First-principles data

crystal	space group	functional	incompressibility [GPa]
hexagonal HfCoGa	No. 189	r2SCAN meta-GGA	156